First-principles data

formula	symmetry	method	(e31,f²/ε)_max [GPa]
Ag2B2SeS3	C2	r2SCAN	2.0